Ca2MgSi2O7 (dicalcium magnesium disilicate) [P-421m] by DFT (r2SCAN) => magnetic moment 0.00 μB/formula unit